Computed values

r2SCAN with HSE06's opening predicts that amorphous SiO2/largely crystalline HfO2 with an oxide layer of 75% Ti and 25% Mg (remark: a learned potential made the glass) has a calculated slab band gap of 4.194 eV.